First-principles data

According to r2SCAN meta-GGA, orthorhombic Ti3NbRh4 (space group Pmma) has a Ti 3d projected DOS at the Fermi level (states/eV per Ti atom) of 1.18, a Nb 4d projected DOS at the Fermi level (states/eV per Nb atom) of 1.13 and a Rh 4d projected DOS at the Fermi level (states/eV per Rh atom) of 0.43.
According to r2SCAN meta-GGA, Y2AgSn3 (space group Fmmm) has an Y 4d projected DOS at the Fermi level (states/eV per Y atom) of 0.54, an Ag 4d projected DOS at the Fermi level (states/eV per Ag atom) of 0.040, a Sn 5s projected DOS at the Fermi level (states/eV per Sn atom) of 0.060 and a Sn 5p projected DOS at the Fermi level (states/eV per Sn atom) of 0.25.
According to r2SCAN meta-GGA, Sr2Cu6Sb5 (space group I4/mmm) has a Sr 4d projected DOS at the Fermi level (states/eV per Sr atom) of 0.18, a Cu 3d projected DOS at the Fermi level (states/eV per Cu atom) of 0.095, a Sb 5s projected DOS at the Fermi level (states/eV per Sb atom) of 0.025 and a Sb 5p projected DOS at the Fermi level (states/eV per Sb atom) of 0.32.
At the r2SCAN meta-GGA level, BaIrN (space group P42/mmc) shows a Ba 5d projected DOS at the Fermi level (states/eV per Ba atom) of 0.26, an Ir 5d projected DOS at the Fermi level (states/eV per Ir atom) of 0.45 and a N 2p projected DOS at the Fermi level (states/eV per N atom) of 0.22.
According to r2SCAN meta-GGA, La2ScZrO (space group P4/mmm) has a La 5d projected DOS at the Fermi level (states/eV per La atom) of 0.35, a La 4f projected DOS at the Fermi level (states/eV per La atom) of 0.054, a Sc 3d projected DOS at the Fermi level (states/eV per Sc atom) of 0.22, a Zr 4d projected DOS at the Fermi level (states/eV per Zr atom) of 0.53 and an O 2p projected DOS at the Fermi level (states/eV per O atom) of 0.004.
At the r2SCAN meta-GGA level, Ag4Au3Zn4 (space group Imm2) shows an Ag 4d projected DOS at the Fermi level (states/eV per Ag atom) of 0.037, an Au 5d projected DOS at the Fermi level (states/eV per Au atom) of 0.061 and a Zn 3d projected DOS at the Fermi level (states/eV per Zn atom) of 0.004.
According to r2SCAN meta-GGA, tetragonal TaAuZn (space group P4/nmm) has a Ta 5d projected DOS at the Fermi level (states/eV per Ta atom) of 0.63, an Au 5d projected DOS at the Fermi level (states/eV per Au atom) of 0.074 and a Zn 3d projected DOS at the Fermi level (states/eV per Zn atom) of 0.004.
At the r2SCAN meta-GGA level, Ag2Au9Al4 (space group P-3m1) shows an Ag 4d projected DOS at the Fermi level (states/eV per Ag atom) of 0.048, an Au 5d projected DOS at the Fermi level (states/eV per Au atom) of 0.077 and an Al 3p projected DOS at the Fermi level (states/eV per Al atom) of 0.39.
According to r2SCAN meta-GGA, tetragonal Rb2PuO5 (space group P4/mmm) has a Pu 6d projected DOS at the Fermi level (states/eV per Pu atom) of 0.013, a Pu 5f projected DOS at the Fermi level (states/eV per Pu atom) of 0.50 and an O 2p projected DOS at the Fermi level (states/eV per O atom) of 0.49.
At the r2SCAN meta-GGA level, tetragonal YSnGe2 (space group P4/mmm) shows an Y 4d projected DOS at the Fermi level (states/eV per Y atom) of 0.41, a Sn 5s projected DOS at the Fermi level (states/eV per Sn atom) of 0.087, a Sn 5p projected DOS at the Fermi level (states/eV per Sn atom) of 0.39, a Ge 4s projected DOS at the Fermi level (states/eV per Ge atom) of 0.083 and a Ge 4p projected DOS at the Fermi level (states/eV per Ge atom) of 0.39.
According to r2SCAN+rVV10, trigonal La3SbSe2 (space group P-3m1) has a La 5d projected DOS at the Fermi level (states/eV per La atom) of 0.64, a La 4f projected DOS at the Fermi level (states/eV per La atom) of 0.14, a Sb 5s projected DOS at the Fermi level (states/eV per Sb atom) of 0.002, a Sb 5p projected DOS at the Fermi level (states/eV per Sb atom) of 0.082 and a Se 4p projected DOS at the Fermi level (states/eV per Se atom) of 0.054.
According to r2SCAN meta-GGA, tetragonal ScNb4C4 (space group I4/m) has a Sc 3d projected DOS at the Fermi level (states/eV per Sc atom) of 0.31, a Nb 4d projected DOS at the Fermi level (states/eV per Nb atom) of 0.29 and a C 2p projected DOS at the Fermi level (states/eV per C atom) of 0.057.
According to r2SCAN meta-GGA, monoclinic Pd2Pt4Cu (space group C2/m) has a Pd 4d projected DOS at the Fermi level (states/eV per Pd atom) of 1.28, a Pt 5d projected DOS at the Fermi level (states/eV per Pt atom) of 1.34 and a Cu 3d projected DOS at the Fermi level (states/eV per Cu atom) of 0.37.
According to r2SCAN meta-GGA, tetragonal SrAgIn6 (space group P4/mmm) has a Sr 4d projected DOS at the Fermi level (states/eV per Sr atom) of 0.25, an Ag 4d projected DOS at the Fermi level (states/eV per Ag atom) of 0.027, an In 5s projected DOS at the Fermi level (states/eV per In atom) of 0.061 and an In 5p projected DOS at the Fermi level (states/eV per In atom) of 0.22.
According to r2SCAN meta-GGA, triclinic CaLa2Y6 (space group P-1) has a Ca 3d projected DOS at the Fermi level (states/eV per Ca atom) of 0.46, a La 5d projected DOS at the Fermi level (states/eV per La atom) of 0.82, a La 4f projected DOS at the Fermi level (states/eV per La atom) of 0.11 and an Y 4d projected DOS at the Fermi level (states/eV per Y atom) of 0.92.
According to r2SCAN meta-GGA, Sc2CrFe3 (space group P63/mmc) has a Sc 3d projected DOS at the Fermi level (states/eV per Sc atom) of 0.58, a Cr 3d projected DOS at the Fermi level (states/eV per Cr atom) of 0.78 and a Fe 3d projected DOS at the Fermi level (states/eV per Fe atom) of 0.58.